Simulation summary

Si–O–N glass (41.4 at.% Si, 10 at.% O and 48.6 at.% N) | r2SCAN+rVV10 (remark: a learned potential made the glass; this method failed its lab check; its conductivities tend to be low) | Allen-Feldman thermal conductivity at 100 K: 0.480 W/(m·K) | Allen-Feldman thermal conductivity at 150 K: 0.784 W/(m·K) | Allen-Feldman thermal conductivity at 200 K: 1.02 W/(m·K) | Allen-Feldman thermal conductivity at 250 K: 1.20 W/(m·K) | Allen-Feldman thermal conductivity at 400 K: 1.53 W/(m·K) | Allen-Feldman thermal conductivity at 500 K: 1.64 W/(m·K)
Ag₃CuSi₂Se₆ [No. 1] | r2SCAN (remark: without LO-TO splitting) | highest Γ-point phonon frequency: 452 cm⁻¹
Sn–In–O glass (22.1 at.% Sn, 13.5 at.% In and 64.4 at.% O) | r2SCAN with HSE06's shift (remark: a learned potential made the glass) | calculated Tauc band gap: 2.096 eV | refractive index at a wavelength of 633 nm: 2.112
Lu₃C₂H [No. 71] | r2SCAN | real permittivity ε′ at 633 nm: 8.9 | imaginary part of the dielectric function at 633 nm: 8.6
AlAsO4 [Cmmm], temperature: 300 | Boltzmann equation in r2SCAN | avg. lattice thermal conductivity (LTC) at 300 K with the r2SCAN meta-GGA: 49.0 W/(m·K) | minimum principal component of κ_ph(300 K) from the BTE at the r²SCAN level: 25.72 W/(m·K) | lattice thermal conductivity anisotropy ratio κ_max/κ_min at 300 K (BTE, r2SCAN): 2.69 | mean fractional phonon linewidth at T = 300 K from r²SCAN Boltzmann transport calculations: 0.78 % | ratio of coherence conductivity κ_c to total lattice thermal conductivity κ_L at 300 K (BTE with the r2SCAN functional): 0.70 %
Au(001)–N-ended ε-Fe2N-type Ta₂N(0001) interface | r2SCAN+rVV10 | interfacial cleavage energy: 1.52 J m-2 | W_ad (capped at 2γ_metal): 1.52 J m-2 | contact angle (CA): 84.6 deg | interfacial distance: 1.85 Å
ErCoAl [Amm2] | r2SCAN | mass density: 8.15 g/cm^3 | energy relative to the most stable decomposition products: 50 meV/atom | density of states at the Fermi energy: 0.53 per eV per atom
C20H20F6O4PS12 [P-1] | r2SCAN+rVV10 | unscreened Drude plasma energy: 0.72 eV | minimum unscreened ħω_p over polarizations: 0.02 eV | lowest bulk plasmon energy: 0.67 eV | width of the transparent region above the plasmon frequency: 1.90 eV | α_s (opaque sample): 88 % | visible light transmittance of a 10 nm film: 94 %